{"formula": "InAlP₂", "sg": "Ima2, orthorhombic", "xc": "PBE", "volume of the unit cell [Å³]": 751.3, "number of formula units Z": 8}
{"formula": "cubic cobalt(II,III) oxide", "xc": "PBE", "remark": "doubtful", "unit cell volume (56 atoms) [Å³]": 519.7}
{"formula": "Zr2GeSi3N8", "sg": "C2/m", "xc": "PBE", "volume of the conventional unit cell (28 atoms) [Å³]": 297.8}
{"formula": "antifluorite lithium oxide", "xc": "PET-MAD-S 1.6 (machine-learned potential)", "unit cell volume [Å³]": 95.59, "number of atoms in the cell": 12, "volume per atom [Å³]": 7.966}